First-principles data

spinel cadmium indium oxide (space group Fd-3m); PBEsol+D3(BJ); unit cell volume (Z = 8) 767.9 Å³
Li2WO3(TeO3) (space group P21/c); MS2; volume of the conventional unit cell (Z = 4) 481.6 Å³
ZrCu3NiGa (space group R3m); PBEsol; unit cell volume (hexagonal axes, Z = 3) 238.2 Å³; volume per atom 13.23 Å³
C30H30O4 (space group P-1); r²SCAN+rVV10; volume of the unit cell (Z = 1) 553.0 Å³; volume per atom 8.640 Å³
CuPdO2 (space group Pmna); r²SCAN+U; volume of the unit cell 186.6 Å³; number of formula units Z 4; volume per atom 11.66 Å³
CuZnGe2O6 (space group R3); MACE-MPA-0 (machine-learned potential); volume of the unit cell (hexagonal axes, Z = 3) 298.9 Å³
KCu4S3 (space group P4/mmm); r²SCAN+rVV10; cell volume V 135.0 Å³; number of atoms in the cell 8
dioptase (CuSiO3·H2O); LDA; volume of the conventional unit cell (hexagonal axes) 1365 Å³; number of formula units Z 18
Rb2HgGeSe4 (space group I-42m); r2SCAN; unit cell volume (Z = 2) 482.7 Å³
Ta3VMn2Os2 (space group I4mm); PBEsol; unit cell volume 228.2 Å³; number of atoms in the cell 16
Be2Si2Sb3P (space group C2); r2SCAN; unit cell volume 357.4 Å³; number of formula units Z 2
Ba2GeO4 (dibarium germanate) (space group Ama2); r2SCAN; volume of the conventional unit cell (Z = 4) 502.5 Å³
HfNbO4 (space group I-4m2); MACE-MPA-0 (machine-learned potential); volume of the conventional unit cell (Z = 2) 165.3 Å³
Ba4As3 (space group I-43d); MACE-MPA-0 (machine-learned potential); cell volume (Z = 4) 1113 Å³
NbPt3S6Se2 (space group P2/m); GFN1-xTB (tight binding); unit cell volume (12 atoms) 205.5 Å³; volume per atom 17.12 Å³
RhPtNiAl3 (space group P4mm); PBEsol; unit cell volume 78.47 Å³; number of atoms in the cell 6; volume per atom 13.08 Å³
Ta2TiN3 (space group Amm2); PBEsol; volume of the conventional unit cell (12 atoms) 123.4 Å³
Ca6MgAg (space group I4/mmm); r2SCAN; unit-cell volume 567.8 Å³; number of formula units Z 2
CrB-type yttrium monosilicide (space group Cmcm); r²SCAN+rVV10; cell volume V 172.6 Å³; number of atoms in the cell 8
GaV3O8 (space group Cm); HSE06; conventional cell volume (Z = 2) 272.2 Å³
YPt (space group P6_3/mmc); MACE-MPA-0 (machine-learned potential); unit-cell volume (4 atoms) 96.55 Å³
AlGa3S6 (space group Cm); SevenNet-0 (machine-learned potential); unit cell volume (20 atoms) 507.9 Å³; volume per atom 25.39 Å³
MnFe (space group Cm); r2SCAN; volume of the unit cell (12 atoms) 152.0 Å³
ZnHg3Te4 (space group R3m); PBEsol; unit cell volume (hexagonal axes) 787.8 Å³; number of atoms in the cell 24